Calculated properties

1. intermetallic V$_{3}$Mo$_{2}$ in Fmmm: PBEsol unit-cell volume (20 atoms) 275.7 Å³
2. indium gallium nitride (InGa$_{5}$N$_{6}$) in P3m1: r2SCAN+D3(BJ)+SOC volume of the unit cell (12 atoms) 143.2 Å³
3. intermetallic HfGaIr$_{2}$ in Fm-3m: HSE06 unit-cell volume 250.7 Å³, number of formula units Z 4, volume per atom 15.67 Å³
4. intermetallic K$_{2}$Au$_{3}$ in R-3m: r2SCAN cell volume (hexagonal axes, 15 atoms) 406.6 Å³
5. vanadium chromium gallium carbide (VCrGaC) in P6$_{3}$mc: LDA unit cell volume 87.23 Å³, number of formula units Z 2
6. niobium telluride (NbTe$_{3}$) in Cmcm: rev-vdW-DF2 volume of the conventional unit cell 421.6 Å³, number of formula units Z 4, volume per atom 26.35 Å³
7. Hf3NbMn4 in Pmmm: r2SCAN conventional cell volume (8 atoms) 133.0 Å³
8. lithium holmium oxide (LiHoO$_{2}$) in P2$_{1}$/c: r2SCAN unit-cell volume (Z = 4) 202.9 Å³, volume per atom 12.68 Å³
9. RaAl6Ge2 in I4/mmm: r2SCAN unit cell volume (Z = 2) 375.3 Å³
10. Cr8Co in I4/mmm: MEAM (force field) unit cell volume 211.4 Å³, number of formula units Z 2
11. NaAg4Sb2 in R-3m: PBE cell volume (hexagonal axes, 21 atoms) 489.9 Å³
12. rhenium manganese germanide (ReMnGe$_{2}$) in P2$_{1}$/m: r2SCAN unit-cell volume (16 atoms) 246.9 Å³, volume per atom 15.43 Å³